DFT results

Q: What does r²SCAN+rVV10 with HSE06 band edges give for P63/mmc Nd(0001) on R-3m LaCuO2(01-12) (remark: this method failed a lab check: a barrier's change between two metals on one substrate; 4f levels left out)?
A: The n-SBH is 1.02 eV and the p-SBH is 2.80 eV.

Q: What does r²SCAN+rVV10 with HSE06 band edges give for CdAs₂(100) with an Ag(110) overlayer, lattice match 3 (remark: this method failed a lab check: a barrier's change between two metals on one substrate)?
A: The n-SBH is 0.148 eV and the p-SBH is 0.762 eV.

Q: What does r²SCAN with HSE06 band edges give for Sn on InAlAs2(001) (remark: this method failed a lab check: a barrier's change between two contacts on one III–V crystal; this method failed a lab check: a barrier's change between two nitrides or other such compounds on Si or Ge)?
A: The n-SBH is 0.55 eV and the p-SBH is 0.81 eV.

Task: estimate the r²SCAN with HSE06 band edges result for HfNi2Ga on In2AsP(110) (remark: this method failed its lab check).
Answer: n-SBH -0.17 eV and p-SBH 0.92 eV

Q: What does r²SCAN+rVV10 with HSE06 band edges give for anatase-type TiO₂(101) covered by Ga(010)?
A: The n-SBH is 0.13 eV.

Q: What does r²SCAN with HSE06 band edges give for BP(110) contacted by Al (remark: this method failed a lab check: a barrier's change between two contacts on one III–V crystal; this method failed a lab check: a barrier's change between two nitrides or other such compounds on Si or Ge)?
A: The n-SBH is 1.50 eV and the p-SBH is 0.45 eV.

Q: What does r²SCAN+rVV10 with HSE06 band edges give for Cs₂S₃(110) with an Au(111) overlayer (remark: this method failed a lab check: a barrier's change between two metals on one substrate)?
A: The n-SBH is 1.51 eV and the p-SBH is 0.904 eV.

Q: What does r²SCAN+rVV10 with HSE06 band edges give for Fm-3m Au(111) on P43212 ZnP2(001) (remark: this method failed a lab check: a barrier's change between two metals on one substrate)?
A: The n-SBH is 1.19 eV and the p-SBH is 0.935 eV.

Task: estimate the r²SCAN with HSE06 band edges result for CdSe(101̄0) contacted by ScAg (remark: this method failed its lab check).
Answer: n-SBH -0.26 eV and p-SBH 1.68 eV

Q: What does r²SCAN+rVV10 with HSE06 band edges give for FeS₂(100) with a Pt(100) overlayer (remark: this method failed a lab check: a barrier's change between two metals on one substrate)?
A: The n-SBH is 0.649 eV and the p-SBH is 1.59 eV.

Task: estimate the r²SCAN+rVV10 with HSE06 band edges result for TiAl(101) on HfO2(111) (baddeleyite structure).
Answer: n-SBH 1.29 eV

Task: estimate the r²SCAN+rVV10 with HSE06 band edges result for I4/mmm TiAl3(101) on P21/m V2O5(001) (remark: this method failed a lab check: a barrier's change between two metals on one substrate).
Answer: n-SBH 0.27 eV and p-SBH 2.56 eV

Task: estimate the r²SCAN+rVV10 with HSE06 band edges result for P41212 Ti5Si4(001) on I4/mmm Ca4Bi2O(001) (remark: this method failed a lab check: a barrier's change between two metals on one substrate).
Answer: n-SBH 1.08 eV and p-SBH -0.155 eV

Task: estimate the r²SCAN+rVV10 with HSE06 band edges result for phosphorene monolayer contacted by NbN(100) (remark: this method failed a lab check: a barrier's change between two contacts, against spectra).
Answer: n-SBH 0.103 eV and p-SBH 1.414 eV

Q: What does r²SCAN+rVV10 with HSE06 band edges give for Fm-3m CoSi2(111) on Fm-3m ZrO2(111), fit 2 (remark: this method failed a lab check: a barrier's change between two metals on one substrate)?
A: The n-SBH is 1.05 eV and the p-SBH is 3.95 eV.

Q: What does r²SCAN with hybrid band edges give for a-AlLaO₃/4H-SiC (remark: a learned potential made the glass; this method failed a lab check: barrier for electrons)?
A: The electron injection barrier is 0.792 eV.

Q: What does r²SCAN+rVV10 with HSE06 band edges give for AlF₃(011̄2) with a TaN(112̄0) [P6̄m2] overlayer (remark: this method failed a lab check: a barrier's change between two metals on one substrate)?
A: The n-SBH is 3.33 eV and the p-SBH is 7.41 eV.

Q: What does r²SCAN+rVV10 with HSE06 band edges give for ThO₂(111) covered by Ni(001)?
A: The n-SBH is 2.56 eV.

Task: estimate the r²SCAN+rVV10 with HSE06 band edges result for Lu₂SiO₅(111̄) with a Ti(0001) overlayer, lattice match 2 (remark: this method failed a lab check: a barrier's change between two metals on one substrate).
Answer: n-SBH 1.14 eV and p-SBH 5.37 eV

Q: What does r²SCAN+rVV10 with HSE06 band edges give for P63/mmc Ho(10-10) on P63mc BeO(10-10) (remark: this method failed a lab check: a barrier's change between two metals on one substrate; 4f levels left out)?
A: The n-SBH is 4.16 eV and the p-SBH is 5.43 eV.

Q: What does r²SCAN+rVV10 with HSE06 band edges give for Rh(111) on KMgF3(110) (cubic perovskite structure)?
A: The n-SBH is 3.81 eV.

Q: What does r²SCAN+rVV10 with HSE06 band edges give for HfSe₂(0001) with an Ir(100) overlayer (remark: this method failed a lab check: a barrier's change between two metals on one substrate)?
A: The n-SBH is 0.28 eV and the p-SBH is 0.72 eV.

Task: estimate the r²SCAN with hybrid band edges result for a-Ta₂Ti₂O₉/GaSb (remark: a learned potential made the glass; this method failed its lab check).
Answer: electron injection barrier 1.053 eV and hole injection barrier 3.582 eV

Q: What does r²SCAN with HSE06 band edges give for BP(001) contacted by PdSn₃ (remark: this method failed its lab check)?
A: The n-SBH is 0.73 eV and the p-SBH is 1.22 eV.